Within vdW-DF2, Co2Na7O6 [C2/c] is found to have a spin moment at the Co site of 2.36 Bohr magnetons and a spin moment at the O site of 0.26 Bohr magnetons.
CoGa2O4 [Imma] was studied in revPBE+D3 (remark: D3 may have made this false), where its spin moment at the Co site equals 2.46 Bohr magnetons.